Computed values

compound; symmetry; case; functional; result; experiment
AgCu2Cl6; P-1, #2; -; r²SCAN+rVV10; formation energy -0.71 eV/atom; -
Zn/AlAs(110) Schottky contact; -; -; r2SCAN; interfacial energy per unit area (γ_int) 0.77 J/m²; -
SrMg2Au; Cmcm; -; r²SCAN+SOC; average DOS within approximately ±0.4 eV of the Fermi level 0.504 states/eV per atom; -
Ga3P2As; I-4m2, #119; (001) biaxial strain, ε = -2%; GFN1-xTB (tight binding); softest optical mode frequency at q = 0 (negative if unstable) 68.02 cm^-1; -
La2GaSn; P21/m, #11; -; r2SCAN; formation energy -0.84 eV/atom; -
NaIn2NpBr6; R3, #146; -; r²SCAN+rVV10; "E_hull 61 meV/atom; atomisation energy per atom 3.40 eV/atom; theoretical density 4.63 g/cc; spin-orbit-corrected formation energy per atom -1.352 eV/atom"; -
AlF3; Im-3, #204; -; r2SCAN; "E_hull 0.0 meV/atom; atomisation energy per atom 5.42 eV/atom; theoretical density 3.16 g/cc"; AlF3 (R-3c): cohesive energy 2067.5 kJ/mol, or 5.3571 eV per atom (298 K, standard enthalpy of atomisation), density 3.197 g/cm³ (293 K)
NiAlP; F-43m, #216; -; PBEsol; "average DOS within approximately ±0.2 eV of the Fermi level 0.184 states/eV per atom; average vF 4.873 10⁵ m/s; GH 50.27 GPa; Young's modulus (Voigt–Reuss–Hill average) 135.5 GPa; stiffness matrix element C11 183.7 GPa; stiffness matrix element C12 130.3 GPa"; -